First-principles data

DFT-r2SCAN predicts that Y2Co17 (P63/mmc) has a unit cell volume of 476.9 Å³, a number of atoms in the cell of 38 and a volume per atom of 12.55 Å³.

DFT-PBEsol predicts that Ge (P6/mmm) has a unit cell volume of 18.36 Å³ and a number of atoms in the cell of 1.